Crystal & Symmetry & System & Functional & Remark & Result \\
\hline
monolayer MoSe2 on Al(100) & - & - & r2SCAN+rVV10 & - & work of separation without relaxation 0.427 J m-2; sheet-to-surface distance 3.11 Å; WF of the contact 4.39 eV; shift of the vacuum level caused by the 2D overlayer 0.113 eV \\
PbFCl-type TbOCl & - & n-type conduction & r2SCAN + spin-orbit coupling & - & maximum PF/τ at 300 K 22 ×10¹⁰ W/(m K² s); maximum PF/τ at 600 K 52 ×10¹⁰ W/(m K² s); maximum PF/τ at 900 K 80 ×10¹⁰ W/(m K² s) \\
Ga$_{2}$Te$_{3}$ & No. 109 & - & r2SCAN+rVV10 and r2SCAN & - & vibrational frequency with the highest IR intensity 174 cm⁻¹; intensity of the strongest infrared line 326 km/mol; infrared intensity sum 673 km/mol; highest LO frequency of the IR-active modes 261 cm⁻¹ \\
AgBiZrS$_{4}$ & No. 74 & n-type conduction & r2SCAN + spin-orbit coupling & The undoped crystal's own electrons and holes change the coefficient by 10 μV/K or more up to 10¹⁸ per cm³ at 900 K, and the second set's often at heavier doping and lower temperature too. Those values hang on the gap, and on giving electrons and holes the same relaxation time. r2SCAN usually makes a gap too narrow. HSE06 gives these bands a gap of 1.32 eV & thermopower at 300 K for a doping level of 1e+18 cm⁻³ -422 μV K⁻¹; thermopower at 300 K for a doping level of 1e+19 cm⁻³ -236 μV K⁻¹; thermopower at 300 K for a doping level of 1e+20 cm⁻³ -112 μV K⁻¹; thermopower at 300 K for a doping level of 1e+21 cm⁻³ -24 μV K⁻¹ \\
Mg$_{2}$Zn$_{3}$Al & No. 166 & -0.8% biaxial strain in the (0001) plane & N12 & - & electronic DOS in a window of about ±0.2 eV centered on the Fermi energy 0.323 states/eV per atom; elastic strain energy 1.023 meV per atom; average in-plane stress (tensile positive) -0.901 GPa \\
Zr$_{2}$MoGe$_{6}$ & No. 21 & - & HSEsol & - & theoretical electronic band gap 0.0 eV \\
BaFe$_{2}$(PO$_{4}$)$_{2}$ & No. 1 & - & r2SCAN+U & - & DOS effective mass m$_{d}$* of the conduction band 14 m₀; N$_{C}$ (300 K) 1.3e+21 per cm³; ΔE to next CB (same spin) 0.07 eV; effective mass of a hole (m*$_{h}$) 15 m₀; valence-band density-of-states effective mass 14 m₀; N$_{V}$ (300 K) 1.3e+21 per cm³ \\
EuNiB3O7 & Cmme & - & r2SCAN+U & - & average Bader volume of Eu 15.6 Å3; average Bader volume of Ni 8.5 Å3; average Bader volume of B 1.2 Å3; average Bader volume of O 11.2 Å3 \\
KCuGaF$_{6}$ & No. 14 & at 300 K & r2SCAN & - & ω at 50% κ$_{ph}$ accumulation (100 nm grains) 56 cm⁻¹; ω at 90% κ$_{ph}$ accumulation (100 nm grains) 440 cm⁻¹ \\
Sc$_{5}$Ru$_{4}$Ga & No. 123 & - & r2SCAN & - & modulus of rigidity 58.3 GPa; Young's modulus (Y) 152 GPa; negative ratio of transverse to axial strain 0.31; mass density 6.91 g/cc; inverse volume compressibility 132 GPa; A$_{U}$ 0.19 \\
magnesite (MgCO3) & R-3c & Li on Mg's site, in the growth that favours it most & r2SCAN with HSE06 band edges & further charges may be stable & E$_{form}$ at the VBM (q = 0) 1.31 eV; E$_{form}$ at the VBM (q = -1) 3.18 eV \\
AgV$_{2}$O$_{6}$ & No. 2 & at 300 K & r2SCAN & - & ω at 50% κ$_{ph}$ accumulation (100 nm grains) 104 cm⁻¹; ω at 90% κ$_{ph}$ accumulation (100 nm grains) 384 cm⁻¹ \\